{"formula": "double perovskite La2MgGeO6", "xc": "r²SCAN", "magnetic moment per formula unit [μB]": 0.00}
{"formula": "Ra3SrBi2", "sg": "Immm", "xc": "GGA-PBEsol", "net magnetic moment per formula unit [μB]": 0.00}
{"formula": "TaRuSi", "sg": "Ima2, No. 46", "xc": "r²SCAN", "net magnetic moment [μB/formula unit]": 0.00}
{"formula": "Ga2C4As2N2H16S7", "sg": "C2/c, No. 15", "xc": "r2SCAN+rVV10", "net magnetic moment [μB/formula unit]": 0.00}